Al2GaNAs2 in P3m1 by DFT (PBE) -> unit cell volume (6 atoms) 116.7 Å³, volume per atom 19.45 Å³
GaO6Sc3 in #146 by SevenNet-l3i5 (machine-learned potential) -> unit cell volume (hexagonal axes, 30 atoms) 344.1 Å³, volume per atom 11.47 Å³
Al5Ga3N8 in #6 by DFT (PBEsol) -> unit cell volume 172.9 Å³, number of formula units Z 1, volume per atom 10.81 Å³
Mg4Ag in I4/mmm by r2SCAN meta-GGA -> unit cell volume (Z = 2) 206.2 Å³